First-principles data

## CO7Sc2Si [P-1]
r2SCAN meta-GGA results
formation energy relative to the convex hull: 4 meV atom⁻¹
cohesion energy: 6.62 eV atom⁻¹
volumetric mass density: 3.62 g/cc

## C5H18N2O21Se6V3 [P1]
r2SCAN+U+rVV10 results
formation energy relative to the convex hull: 268 meV atom⁻¹
volumetric mass density: 3.05 g/cc

## Cl12RaSb2 [P1]
r2SCAN+rVV10 results
formation energy relative to the convex hull: 0.0 meV atom⁻¹
cohesion energy: 2.87 eV atom⁻¹
volumetric mass density: 3.50 g/cc
formation energy per atom including spin-orbit coupling: -1.335 eV atom⁻¹

## C18H8BrCl2F3N4 [P-1]
r2SCAN+rVV10 results
formation energy relative to the convex hull: 333 meV atom⁻¹
cohesion energy: 5.21 eV atom⁻¹
volumetric mass density: 1.88 g/cc

## Na2U3S8 [C2/m]
r2SCAN+rVV10 results
formation energy relative to the convex hull: 83 meV atom⁻¹
cohesion energy: 5.00 eV atom⁻¹
volumetric mass density: 4.78 g/cc
formation energy per atom including spin-orbit coupling: -1.568 eV atom⁻¹

## O4TaTi [I41md]
r2SCAN+U results
formation energy relative to the convex hull: 0.0 meV atom⁻¹
volumetric mass density: 7.09 g/cc
formation energy per atom including spin-orbit coupling: -3.236 eV atom⁻¹

## AuF6HRb2 [I4/mmm]
r2SCAN meta-GGA results
formation energy relative to the convex hull: 43 meV atom⁻¹
cohesion energy: 3.35 eV atom⁻¹
volumetric mass density: 5.00 g/cc
formation energy per atom including spin-orbit coupling: -2.105 eV atom⁻¹

## TlMnInF6 [P-31c]
r2SCAN+U results
formation energy relative to the convex hull: 36 meV atom⁻¹
volumetric mass density: 4.97 g/cc
formation energy per atom including spin-orbit coupling: -2.639 eV atom⁻¹

## GdO6OsSr2 [P21/c]
r2SCAN meta-GGA results
formation energy relative to the convex hull: 0.0 meV atom⁻¹
cohesion energy: 5.98 eV atom⁻¹
volumetric mass density: 7.30 g/cc
formation energy per atom including spin-orbit coupling: -2.705 eV atom⁻¹

## BaCl5KMn [C2/c]
r2SCAN+U+rVV10 results
formation energy relative to the convex hull: 131 meV atom⁻¹
volumetric mass density: 2.52 g/cc

## Nd2PaRb2S6 [C2/m]
r2SCAN+rVV10 results
remark: 4f levels left out
formation energy relative to the convex hull: 27 meV atom⁻¹
volumetric mass density: 4.27 g/cc
total magnetic moment without the 4f contribution: 1 μB per formula unit
formation energy per atom including spin-orbit coupling: -2.046 eV atom⁻¹

## CsLiOsH6 [Cm]
r2SCAN meta-GGA results
formation energy relative to the convex hull: 43 meV atom⁻¹
cohesion energy: 2.96 eV atom⁻¹
volumetric mass density: 4.91 g/cc
formation energy per atom including spin-orbit coupling: -0.251 eV atom⁻¹

## Rb2PbCdF6 [Fm-3m]
r2SCAN meta-GGA results
formation energy relative to the convex hull: 33 meV atom⁻¹
cohesion energy: 3.74 eV atom⁻¹
volumetric mass density: 5.15 g/cc
formation energy per atom including spin-orbit coupling: -2.639 eV atom⁻¹

## lanthanum niobate (LaNbO4) [Cmc21]
r2SCAN meta-GGA results
formation energy relative to the convex hull: 33 meV atom⁻¹
cohesion energy: 7.01 eV atom⁻¹
volumetric mass density: 5.98 g/cc
experimental value: LaNbO4 (monoclinic, C2/c): density 5.906 g/cm³ (powder, X-ray density, XRD unit cell)

## CuK4O12Pu3 [I4/mmm]
r2SCAN+U results
formation energy relative to the convex hull: 89 meV atom⁻¹
volumetric mass density: 6.50 g/cc

## ordered Mg0.5Cd0.5S [P1]
r2SCAN meta-GGA results
formation energy relative to the convex hull: 84 meV atom⁻¹
cohesion energy: 3.33 eV atom⁻¹
volumetric mass density: 3.60 g/cc